DFT results

We ran r2SCAN+U+rVV10 on RbCrBrCl2 (Ibam) and found that its maximum atomic magnetic moment μ_max is 3.51 μ_B, its magnetization is 0.36 T, its Fermi-level spin polarization magnitude is 100 % and its energy by which FM order is favored over the best competing order is 31.8 meV per magnetic atom.

We ran HSE06 hybrid DFT on ordered Cs₀.₅Li₀.₅Br (P4/nmm) and found that its calculated minimum vertical gap between the valence and conduction bands is 5.71 eV.

Measurements on Zr3N4 (I-43d) find a density of 7.15 g/cm³ (cubic (c-Zr3N4)). When c-Zr₃N₄ is calculated with r2SCAN meta-GGA, the D_calc is 7.03 g/cc, the E_hull (compound itself excluded from the hull) is 61 meV atom⁻¹ and the cohesive energy is 6.92 eV per atom.

When NiPtInSb (P3m1) is calculated with phonons alone in PBEsol, at 300 K, with spin-orbit coupling, the phonon contribution to the electrical resistivity at 300 K, including spin-orbit effects is 8.73 μΩ cm and the electronic mean free path ℓ at T = 300 K with spin–orbit interaction is 12.2 nm.

We ran r2SCAN meta-GGA on KAcO₂ (C2/c) and found that its volume per atom is 19.7 Å3/atom.

We ran r2SCAN+rVV10 on Ba2PdUO6 (I4/m) and found that its D_calc is 7.66 g/cc, its E_hull (compound itself excluded from the hull) is 34 meV atom⁻¹ and its cohesive energy is 6.02 eV per atom.

When Na2MnCl4 (Pbam) is calculated with r2SCAN+rVV10, the calculated minimum vertical gap between the valence and conduction bands is 3.70 eV.

When hexagonal close-packed Mg ((101̄0) biaxial strain, ε = +1.5%) is calculated with PBE+rVV10L, the average DOS within approximately ±0.2 eV of the Fermi level is 0.426 states/eV per atom, the direction-averaged ω_p is 7.803 eV, the (ρλ)_avg over directions is 9.434 10⁻¹⁶ Ω m² and the mean in-plane stress σ_∥ (positive = tensile) is 0.529 GPa.